## Ti3VSi4 [Pmmm]
r²SCAN+rVV10 results
volume of the unit cell (Z = 1): 111.5 Å³

## LaMg2Cu2 [I4/mmm]
DFT (LDA) results
unit cell volume: 197.2 Å³
number of atoms in the cell: 10

## Sr2CdIrO6 [P21/c]
DFT (r2SCAN) results
volume of the unit cell (Z = 2): 271.4 Å³

## InGaPAs [Pm]
DFT (r2SCAN) results
unit cell volume: 290.0 Å³
number of formula units Z: 3

## LaSn2Pb [P4/mmm]
rev-vdW-DF2 results
unit cell volume (Z = 1): 119.3 Å³

## ferruccite (sodium fluoroborate)
DFT (r2SCAN) results
unit cell volume (24 atoms): 274.1 Å³
volume per atom: 11.42 Å³

## Ga4SbAs3 [P-43m]
SevenNet-0 (machine-learned potential) results
unit cell volume (8 atoms): 201.3 Å³
volume per atom: 25.17 Å³

## La2Sc3In2N7 [R3m]
MACE-MPA-0 (machine-learned potential) results
unit cell volume (hexagonal axes): 575.3 Å³
number of formula units Z: 3
volume per atom: 13.70 Å³